[r²SCAN+U] CrNbF6 (chromium niobium fluoride) in P-1: vibrational free energy at 50 K = 50 meV/atom, vibrational free energy at 100 K = 47 meV/atom, vibrational free energy at 200 K = 33 meV/atom, vibrational free energy at 298 K = 10 meV/atom, vibrational free energy at 600 K = -100 meV/atom, vibrational free energy at 1000 K = -304 meV/atom
[r²SCAN+U] BaCo(SeO3)2 in Pnma: vibrational free energy at 50 K = 61 meV/atom, vibrational free energy at 100 K = 58 meV/atom, vibrational free energy at 200 K = 45 meV/atom, vibrational free energy at 298 K = 24 meV/atom, vibrational free energy at 600 K = -77 meV/atom, vibrational free energy at 1000 K = -268 meV/atom
[DFT-r2SCAN] CuCdAlS3 in Cm: vibrational free energy at 50 K = 41 meV/atom, vibrational free energy at 100 K = 37 meV/atom, vibrational free energy at 200 K = 20 meV/atom, vibrational free energy at 298 K = -7 meV/atom, vibrational free energy at 600 K = -129 meV/atom, vibrational free energy at 1000 K = -350 meV/atom
[DFT-r2SCAN] Li2CeP2 (lithium cerium phosphide) in P-3m1: vibrational free energy at 50 K = 45 meV/atom, vibrational free energy at 100 K = 43 meV/atom, vibrational free energy at 200 K = 31 meV/atom, vibrational free energy at 298 K = 10 meV/atom, vibrational free energy at 600 K = -96 meV/atom, vibrational free energy at 1000 K = -294 meV/atom
[r²SCAN+rVV10] Bi8Se7 (bismuth selenide) in P-3m1: vibrational free energy at 50 K = 15 meV/atom, vibrational free energy at 100 K = 7 meV/atom, vibrational free energy at 200 K = -26 meV/atom, vibrational free energy at 298 K = -70 meV/atom, vibrational free energy at 600 K = -251 meV/atom, vibrational free energy at 1000 K = -551 meV/atom
[DFT-r2SCAN] BiCdS2Cl in Pnma: vibrational free energy at 50 K = 27 meV/atom, vibrational free energy at 100 K = 21 meV/atom, vibrational free energy at 200 K = -2 meV/atom, vibrational free energy at 298 K = -37 meV/atom, vibrational free energy at 600 K = -186 meV/atom, vibrational free energy at 1000 K = -444 meV/atom
[r²SCAN+U] CuCoFeF6 (copper cobalt iron fluoride) in P4_2nm: vibrational free energy at 50 K = 47 meV/atom, vibrational free energy at 100 K = 45 meV/atom, vibrational free energy at 200 K = 33 meV/atom, vibrational free energy at 298 K = 11 meV/atom, vibrational free energy at 600 K = -94 meV/atom, vibrational free energy at 1000 K = -292 meV/atom
[DFT-r2SCAN] OsSbSe in P2_1/c: vibrational free energy at 50 K = 33 meV/atom, vibrational free energy at 100 K = 30 meV/atom, vibrational free energy at 200 K = 13 meV/atom, vibrational free energy at 298 K = -14 meV/atom, vibrational free energy at 600 K = -141 meV/atom, vibrational free energy at 1000 K = -368 meV/atom
[r²SCAN+rVV10] GaAs in P42/mnm: vibrational free energy at 50 K = 33 meV/atom, vibrational free energy at 100 K = 29 meV/atom, vibrational free energy at 200 K = 10 meV/atom, vibrational free energy at 298 K = -20 meV/atom, vibrational free energy at 600 K = -153 meV/atom, vibrational free energy at 1000 K = -388 meV/atom
[r²SCAN+rVV10] AgSc5Se8 (silver scandium selenide) in F-43m: vibrational free energy at 50 K = 29 meV/atom, vibrational free energy at 100 K = 24 meV/atom, vibrational free energy at 200 K = 3 meV/atom, vibrational free energy at 298 K = -29 meV/atom, vibrational free energy at 600 K = -170 meV/atom, vibrational free energy at 1000 K = -416 meV/atom
[r²SCAN+rVV10] BaYAgTe2S in Cmcm: vibrational free energy at 50 K = 21 meV/atom, vibrational free energy at 100 K = 14 meV/atom, vibrational free energy at 200 K = -13 meV/atom, vibrational free energy at 298 K = -52 meV/atom, vibrational free energy at 600 K = -215 meV/atom, vibrational free energy at 1000 K = -491 meV/atom
[DFT-r2SCAN] Cu2HgSnTeS3 in Cm: vibrational free energy at 50 K = 28 meV/atom, vibrational free energy at 100 K = 22 meV/atom, vibrational free energy at 200 K = -2 meV/atom, vibrational free energy at 298 K = -37 meV/atom, vibrational free energy at 600 K = -186 meV/atom, vibrational free energy at 1000 K = -444 meV/atom